DFT results

r²SCAN gives Ti8CN7 (space group Fm-3m) an ε_2^inter(0.5 eV) of 69, an ε_2^inter(0.75 eV) of 21, an ε_2^inter(1 eV) of 8.5, an ε_2^inter(1.25 eV) of 4.8, an ε_2^inter(1.5 eV) of 2.7 and an ε_2^inter(2 eV) of 2.0. HSE predicts that NbIrZn (space group P-62m) has a density of states within about 0.2 eV of the Fermi energy of 0.619 states/eV per atom.